DFT results

## ordered SiTe1.5S0.5 (space group Cm)
r²SCAN and r²SCAN+rVV10 results
index of refraction (polarization at polar angle 0° from z, azimuth 0° from x): 2.161
refractive index for light polarized along the a axis: 2.491
refractive index for light polarized along the b axis: 2.787

## WMo3Se2S6 (space group P-6m2)
DFT (r2SCAN) results
no: 3.845
refractive index nc (E ∥ c): 2.442

## trithallium phosphate (Tl3PO4) (space group P63)
DFT (r2SCAN) results
no: 2.046
refractive index nc (E ∥ c): 2.101

## CaAl2Si6O16 (space group P1)
DFT (r2SCAN) results
index of refraction (polarization at polar angle 64° from z, azimuth 10° from x): 1.509
index of refraction (polarization at polar angle 82° from z, azimuth −84° from x): 1.518
index of refraction (polarization at polar angle 28° from z, azimuth 170° from x): 1.530

## CaAl2SiO6 (space group C2)
DFT (r2SCAN) results
index of refraction (polarization at polar angle 67° from z, azimuth 180° from x): 1.712
refractive index for light polarized along the b axis: 1.722
index of refraction (polarization at polar angle 23° from z, azimuth 0° from x): 1.746
measured: CaAl2SiO6 (clinopyroxene, C2/c): refractive index 1.71 (at 589 nm, least principal value)

## Cu2MgSiS4 (space group I-42m)
DFT (r2SCAN) results
no: 2.432
refractive index nc (E ∥ c): 2.520

## 19H-carborundum (space group P3m1)
DFT (r2SCAN) results
no: 2.557
refractive index nc (E ∥ c): 2.601
measured: SiC (moissanite, P63mc): refractive index 2.654 (single crystal, at 755 nm, along c); SiC (phase not stated): refractive index 2.68 (at 496 nm, in the basal plane)

## Mg2B24C (space group P-4n2)
DFT (r2SCAN) results
no: 2.807
refractive index nc (E ∥ c): 2.771

## In2SiTe (space group I-42d)
DFT (r2SCAN) results
no: 3.444
refractive index nc (E ∥ c): 3.433

## LaAg2BiO2Se2 (space group P4mm)
DFT (r2SCAN) results
no: 3.060
refractive index nc (E ∥ c): 2.866

## Cu2ZnTiS4 (space group I-42m)
DFT (r2SCAN) results
no: 3.067
refractive index nc (E ∥ c): 3.306

## Ag3Cu3P2S8 (space group P1)
DFT (r2SCAN) results
index of refraction (polarization at polar angle 29° from z, azimuth −95° from x): 2.709
index of refraction (polarization at polar angle 61° from z, azimuth 96° from x): 2.721
index of refraction (polarization at polar angle 85° from z, azimuth 4° from x): 2.789

## bismuth disulfide (BiS2) (space group P21)
DFT (r2SCAN) results
refractive index for light polarized along the b axis: 3.386
refractive index for light polarized along z: 3.402
refractive index for light polarized along the a axis: 3.625

## sodium monophosphide (NaP) (space group P212121)
DFT (r2SCAN) results
refractive index for light polarized along the a axis: 3.005
refractive index for light polarized along the b axis: 2.453
refractive index nc (E ∥ c): 2.439

## NaY3SiS7 (space group P63)
DFT (r2SCAN) results
no: 2.494
refractive index nc (E ∥ c): 2.525

## Sr4BiPO (space group I4mm)
r²SCAN and r²SCAN+rVV10 results
no: 2.708
refractive index nc (E ∥ c): 2.614